Calculated properties

DFT (r2SCAN) run on cristobalite-type BAsO4 in I-4, at 3 GPa finished: change in volume = -4.931 %
r²SCAN+rVV10 run on LiTl2CuTe2 in Pmn21 finished: density = 8.04 g/cm³, cohesive energy = 3.02 eV/atom
DFT (r2SCAN) run on BaP8 in P-1 finished: formation energy = -0.4 eV per atom
DFT-PBEsol run on CeNH in F-43m, no. 216 finished: density = 6.62 g/cm³
hybrid DFT (HSE06) run on IrAsSe in P213 finished: calculated band gap = 2.1 eV
rSCAN run on ordered Zn0.5Cd0.5Ge0.5Si0.5O3 in R3, no. 146 finished: calculated band gap = 2.8 eV
DFT-PBEsol run on TiWAl6 in P4/mmm, no. 123 finished: bulk modulus = 132 GPa
hybrid DFT (HSE06) run on Ba2SbCl in R-3m, no. 166 finished: calculated band gap = 1.4 eV
DFT-PBE run on GaB2P3 in I-4m2, no. 119, substitutional sulfur impurity at the phosphorus site (next to 2 B), 1 out of 15 finished: calculated widest gap near the Fermi level = 0.477 eV, calculated gap between filled and empty levels = 0.000 eV
r²SCAN with independent particles and optB88-vdW's gap, where absorption reaches 1 per μm run on Sr3AsP in R-3, no. 148, gap: own, wavelength: 589, thickness: 500 (remark: by direct transitions alone, 0.19 eV above the indirect gap) finished: photon energy at which absorption reaches 1 per μm = 1.13 eV
DFT (r2SCAN) run on ThIrSi in P-6m2, no. 187 finished: magnetic moment = 0.0 μB per atom
DFT-PBEsol run on Zr2CS MAX phase in P63/mmc finished: product of λ and the phonons' mean square energy = 229 meV², logarithmic mean energy of the phonons that couple = 31.5 meV